First-principles data

| crystal | space group | system | method | remark | result |
|---|---|---|---|---|---|
| wurtzite beryllium selenide | - | As_Se, in the growth regime where the defect forms most readily | r2SCAN with HSE06 band edges | further charges may be stable | energy of defect formation with the Fermi level at the gap centre 0.07 eV |
| NaBiSSe | R3m, no. 160 | - | GGA-PBEsol | doubtful | directionally averaged hole effective mass (harmonic mean) 0.720 m₀ |
| Hf₄Ta₄Mn₃Ru₅ | P-43m, no. 215 | - | HSE | doubtful: it includes the strain energy of another functional's geometry | E_form -0.35 eV/atom |
| zircon-type ScAsO4 | I41/amd | - | HSE | - | bulk modulus K 160 GPa |
| HfZr₃S₆ | C2/m, no. 12 | - | r²SCAN | - | average volume per atom 20.3 Å^3/atom |
| Pb2ZnO3 | Immm | - | DFT-LDA | - | lowest zone-center optical phonon frequency (negative if imaginary) -85.50 cm^-1 |
| Ag₆TeS₂ | C2/c, no. 15 | - | r²SCAN | - | average volume per atom 21.9 Å^3/atom |
| Tb3ThC2 | R-3m | - | vdW-DF-cx | 4f moments left out | net magnetization 0.00 μB/atom |
| HgAu₂F₈ | P4/mcc, no. 124 | - | r²SCAN | - | Froehlich coupling parameter of the electron polaron 4.12; e⁻ polaron binding energy 129 meV; m*_pol (electron) 3.9 m₀; mean polar LO phonon energy 29 meV |
| garnet-type Mn₃Fe₂Ge₃O₁₂ | - | - | r2SCAN+U | - | ∂Eg/∂p -7.8 meV/GPa; computed derivative of the band gap with respect to ln V 1.13 eV; computed dE_g^dir/d ln V 0.76 eV; normalized volume derivative of the magnetic moment, (V/M)(dM/dV) 0.12; B 146 GPa |
| germanium triphosphide (GeP₃) | R-3m, no. 166 | - | r2SCAN+rVV10 | - | dν/dP of the highest-wavenumber mode -0.9 cm-1/GPa; γi of the highest-frequency mode -0.11; smallest Gruneisen parameter of phonon modes at 50 cm-1 and above -0.26; B 53 GPa |
| GeAsTe | Pnna, no. 52 | - | r2SCAN+rVV10 | - | average on-site harmonic force constant for germanium 175 N/m; average on-site harmonic force constant for arsenic 135 N/m; average on-site harmonic force constant for tellurium 105 N/m |
| MgIr₄Ga₃ | R-3m, no. 166 | - | r²SCAN | - | ratio of absorption cross-section to particle volume for a small sphere suspended in water at wavelengths of 400 to 700 nm 15 μm²/μm³; ratio of absorption cross-section to particle volume for a small sphere suspended in water at wavelengths of 700 to 1350 nm 7.3 μm²/μm³ |
| InAl₂P₃ | Imm2, no. 44 | - | GFN1-xTB (tight binding) | - | elastic Debye temperature θD 373.1 K |
| Li₂MgCl₂Br₂ | Cmmm, no. 65 | - | HSE | - | E_form -1.82 eV/atom |
| Ba₈Pt₃P | R-3m, no. 166 | - | r2SCAN+rVV10 | - | phosphorus electric field gradient (Vzz) 1.24 ×10²¹ V/m²; EFG asymmetry parameter η at the P site 0.00 |